Calculated properties

compound, symmetry, case, functional, result
barium cerate (BaCeO₃), "Imma, orthorhombic", p-type carriers, r2SCAN+SOC, Seebeck coefficient S at T = 900 K and doping concentration 1e+18 cm⁻³ 783 μV K⁻¹; Seebeck coefficient S at T = 900 K and doping concentration 1e+19 cm⁻³ 585 μV K⁻¹; Seebeck coefficient S at T = 900 K and doping concentration 1e+20 cm⁻³ 390 μV K⁻¹; Seebeck coefficient S at T = 900 K and doping concentration 1e+21 cm⁻³ 214 μV K⁻¹
Sr2BiFeO6, I4/m, -, r2SCAN+SOC, orbital magnetic moment of iron with spins along the a axis 0.013 Bohr magnetons